Simulation summary

tantalum cobalt phosphide TaCoP (No. 62) by SevenNet-l3i5 (machine-learned potential) => unit cell volume 153.2 Å³, number of formula units Z 4
barium palladium oxide Ba3PdO (No. 62) by r2SCAN+rVV10 => unit cell volume (20 atoms) 586.8 Å³, volume per atom 29.34 Å³
alpha-Fe2O3 (R-3c) by PBE => unit cell volume (hexagonal axes) 301.2 Å³, number of formula units Z 6
C14H9F3N4O (No. 2) by r2SCAN+rVV10 => unit cell volume (Z = 2) 607.0 Å³
CdCs2SeS (No. 46) by r2SCAN => unit cell volume (20 atoms) 743.2 Å³
Sn3Au4GeAs4 (No. 1) by r2SCAN+D3(BJ)-ATM => unit cell volume 286.2 Å³, number of formula units Z 1
U2AsSe (No. 15) by r2SCAN+rVV10 => unit cell volume (16 atoms) 399.0 Å³
Cd2PbSeTe2 (No. 156) by rVV10 => unit cell volume (6 atoms) 176.7 Å³
calcium lanthanum tin oxide Ca2La2SnO7 (No. 4) by r2SCAN => unit cell volume 358.1 Å³, number of formula units Z 2, volume per atom 14.92 Å³
Ag2HgCl4 (Fd-3m) by r2SCAN+rVV10 => unit cell volume (56 atoms) 1383 Å³
Fe-Pd-Cu compound Fe6Pd12Cu (No. 148) by r2SCAN => unit cell volume (hexagonal axes, Z = 3) 803.1 Å³
Zr7HfC4N (No. 160) by LDA => unit cell volume (hexagonal axes) 587.3 Å³, number of atoms in the cell 39
InAu2SbBi2 (R3m) by BLYP => unit cell volume (hexagonal axes) 552.1 Å³, number of atoms in the cell 18, volume per atom 30.67 Å³
SnZn4GeSi2N8 (No. 1) by PBE => unit cell volume 186.2 Å³, number of formula units Z 1
SrMgIn3 (I-4m2) by r2SCAN => unit cell volume 279.4 Å³, number of formula units Z 2
magnesium molybdenum nitride Mg3MoN4 (No. 42) by r2SCAN => unit cell volume 335.0 Å³, number of atoms in the cell 32
Al5Cu2Rh5NbTi (No. 99) by PBEsol => unit cell volume (14 atoms) 189.6 Å³
iridium germanide IrGe (No. 198) by r2SCAN-L => unit cell volume 119.1 Å³, number of formula units Z 4
In-Ga-Bi compound In7Ga2Bi2 (No. 12) by r2SCAN => unit cell volume 581.2 Å³, number of atoms in the cell 22, volume per atom 26.42 Å³
HfZr4Ag (P4/mmm) by PET-OMAD-S (machine-learned potential) => unit cell volume (6 atoms) 127.3 Å³, volume per atom 21.21 Å³
calcium gallium germanide Ca3Ga2Ge2 (No. 71) by MACE-MPA-0 (machine-learned potential) => unit cell volume 339.9 Å³, number of formula units Z 2, volume per atom 24.28 Å³
Au-Be compound AuBe71 (No. 189) by r2SCAN => unit cell volume (Z = 1) 583.2 Å³
CuNd3GeS7 (No. 173) by r2SCAN => unit cell volume 526.8 Å³, number of formula units Z 2, volume per atom 21.95 Å³
Pd-Cu compound PdCu (No. 166) by r2SCAN => unit cell volume (hexagonal axes) 160.3 Å³, number of formula units Z 6, volume per atom 13.36 Å³